DFT results

## Zn2Ti2O5 (P2/m)
r²SCAN+U results
unit-cell volume: 208.6 Å³
number of atoms in the cell: 18

## La₂TiVO₆ (C2/m, no. 12)
r²SCAN+U results
cell volume V: 247.2 Å³
number of atoms in the cell: 20
volume per atom: 12.36 Å³

## NaSmTe₂ (R3̄m, no. 166)
r2SCAN results
remark: doubtful: the cell isn't fully relaxed
unit cell volume (hexagonal axes, 12 atoms): 400.9 Å³

## Ca₂Co₃O₈ (P2/c, no. 13)
r²SCAN+U results
volume of the conventional unit cell (Z = 2): 288.9 Å³

## FeCoB (Fmmm, no. 69)
PBEsol results
volume of the unit cell: 205.1 Å³
number of formula units Z: 8
volume per atom: 8.546 Å³

## Si₃C₂Ge (Cm, no. 8)
r2SCAN results
unit-cell volume: 167.7 Å³
number of formula units Z: 2

## TaRuGe (P4/nmm)
MACE-MPA-0 (machine-learned potential) results
cell volume V (Z = 2): 99.72 Å³
volume per atom: 16.62 Å³

## Nb8SiO22 (C2)
r²SCANh results
unit cell volume (62 atoms): 819.6 Å³